Ag3In2(PO4)3 [C2/c] | r2SCAN | mass-specific isochoric heat capacity at 298 K: 0.421 kJ/(kg K)